Computed values

Formula & Symmetry & Case & Method & Remark & Work function [eV] \\
\hline
Pd5Au2O8 & P-1 & (112) slab & r²SCAN & - & 5.54 \\
Sc6SeS5 & C2/m & (10-1) surface, ending in Sc6SeS5 over Sc6SeS5 & r²SCAN & - & 2.72 \\
titanium digermanide & P6222 & (0001) slab & r²SCAN & - & 4.09 \\
SrCa2Au3 & P4/mmm & (101) slab, 6.9 Å slab & rev-vdW-DF2 & - & 3.30 \\
ScPt2Zn & Fm-3m & (110) surface & r²SCAN & - & 4.22 \\
Rh3TlSnS2 & R-3m & (0001) slab & r2SCAN+rVV10 & - & 4.78 \\
Nb3Au2 & I4/mmm & (103) slab, top layer a half-occupied layer of Nb, then Nb and Au & r²SCAN & - & 3.86 \\
Au2AgZn4 & R-3m & (0001) slab, 13.8 Å slab & HSE & doubtful & 4.08 \\
Er6BeS5 & C2/m & (131) slab & r²SCAN & - & 2.80 \\
TbCdSn & P63/mmc & (11-20) surface & r²SCAN & - & 4.27 \\
Y3Ir2PdSn3 & P-62m & (10-10) slab, top layer a half-occupied layer of YPdSn, then Sn & r²SCAN & - & 3.84 \\
TmRhSn & P-62m & (11-20) slab, top layer Tm, then 3 Rh & r²SCAN & - & 3.66 \\
Mn3Co3Ga2 & Pmmm & (001) slab, top layer MnCo, then MnGa & r²SCAN & - & 4.47 \\
CaFeSn3 & I4mm & (100) slab, 7.1 Å slab & GGA-PBEsol & doubtful: the cells may differ in a second way, such as a distortion that only some of them made, so their differences needn't come from the stated change & 4.10 \\
YCo3Ni2 & P6/mmm & (11-21) slab & r²SCAN & - & 4.02 \\
Nb3CAs & Cmcm & (130) slab & GGA-PBEsol & - & 4.10 \\
V3C & - & (100) slab, around 8 Å in thickness & GGA-PBEsol & - & 4.53 \\
La2MgNi2 & P4/mbm & (110) slab, top layer a half-occupied layer of Mg, then La & r²SCAN & - & 3.00 \\
Ir2NiO6 & P42/mnm & (100) slab, 6.6 Å slab & GGA-PBEsol & doubtful & 6.38 \\
Y3AlN2 & P63/mmc & (10-10) surface & r²SCAN & - & 2.63 \\
Sc2TiN3 & C2/m & (10-1) surface & r²SCAN & - & 2.39 \\
MgWB & Cmcm & (010) slab & r²SCAN & - & 2.60 \\
Y3InO & Pm-3m & (111) slab, top layer Y3In, then O & r²SCAN & - & 3.54 \\
Ag4OF2 & C2/m & (100) slab, top layer a half-occupied layer of F, then 2 Ag & r²SCAN & - & 6.71 \\
SrCuF6 & R-3m & (10-11) surface, ending in half a plane of Sr over 2 F & r²SCAN & - & 6.73 \\
CaRh2P2 & I4/mmm & (105) surface & r²SCAN & - & 3.54 \\
half-Heusler MgCuBi & - & (111) slab, top layer Bi, then Cu & r²SCAN & - & 4.84 \\
La4Cu & I4/m & (210) slab & GGA-PBEsol & - & 3.10 \\
SrPd3P2 & C2/m & (31-2) surface & r²SCAN & - & 3.75 \\
YbGa2Al2 & I4/mmm & (100) slab, 8.3 Å slab & HSE & - & 4.20 \\
FeTi3S6 & P-31c & (11-20) slab, top layer S (out of 3 S), then 2 S (out of 3 S), FeTi3, 3 S, 3 S and FeTi3 & r²SCAN & - & 5.50 \\
Zr8O3N & C2/m & (11-1) slab, top layer 2 Zr, then 2 O & r²SCAN & - & 3.39 \\